Calculated properties

tetragonal LaPuO₂Br₂ (P4mm, No. 99) by r2SCAN+rVV10 → O quadrupolar coupling magnitude 0.784 MHz, highest-frequency O NQR line 0.229 MHz
Au9InBi2 (P-1) by r²SCAN → Bi 6s PDOS per atom integrated over occupied states 1.9, centre of gravity of the occupied Bi 6s states with respect to the Fermi energy -11.02 eV, Bi 6p PDOS per atom integrated over occupied states 3.2, centre of gravity of the occupied Bi 6p states with respect to the Fermi energy -3.61 eV
tetragonal CuAlBr₄ (P4̄2c, No. 112), electrons by HSE06+SOC → S (900 K, doping 1e+18 cm⁻³) -495 uV/K, S (900 K, doping 1e+19 cm⁻³) -299 uV/K, S (900 K, doping 1e+20 cm⁻³) -127 uV/K
a-HfO₂–crystalline NbTaC₂ interface, interfacial oxygen 4.5 nm⁻² by r²SCAN (remark: a learned potential made the glass) → Φ_m,vac (separated metal slab) 5.109 eV
Tc2Si (Pnma) by r²SCAN → shear modulus μ 90 GPa, E 240 GPa
monoclinic InGaZnO₄ (P2/m, No. 10), defect pair of Ga-site Sn and a Ga vacancy (Sn_{Ga}–V_{Ga}), long-range-ordered alloy by PBE0 (remark: the host may rearrange around Sn_Ga–v_Ga(+1)) → (+1/−2) defect level above the top of the valence band 1.68 eV
rhombohedral InS (R3m, No. 160), (0001) plane strained biaxially by -3.6% by r2SCAN+D3(BJ) → strain along the (0001) plane normal 2.583 %
SiGeOx glass (Si:Ge = 70:30) by r2SCAN+rVV10 (remark: a learned potential made the glass; the cells have voids; this method failed its lab check; its conductivities tend to be low) → Allen–Feldman thermal conductivity κ_AF at T = 100 K 0.445 W/m·K, Allen–Feldman thermal conductivity κ_AF at T = 150 K 0.584 W/m·K, Allen–Feldman thermal conductivity κ_AF at T = 200 K 0.674 W/m·K, Allen–Feldman thermal conductivity κ_AF at T = 250 K 0.735 W/m·K, Allen–Feldman thermal conductivity κ_AF at T = 400 K 0.845 W/m·K, Allen–Feldman thermal conductivity κ_AF at T = 500 K 0.885 W/m·K